Calculated properties

According to r2SCAN+rVV10, NaAuTe2 (space group P4/mbm) has a net magnetic moment of 0.00 μB/formula unit.
At the HSE06 hybrid DFT level, Ga$_{3}$Mo (space group Pm$\bar{3}$m, cubic) (remark: another spin order may be lower) shows a magnetic moment of 1.79 μB/formula unit.
At the mBEEF level, AuPdMn$_{2}$Sb$_{2}$ (space group P$\bar{4}$m2, tetragonal) (remark: another spin order may be lower) shows a magnetic moment of 9.06 μB/formula unit.
At the r2SCAN meta-GGA level, CrAgTeO$_{6}$ (space group Cc, monoclinic) shows a magnetic moment of 0.00 μB per formula unit.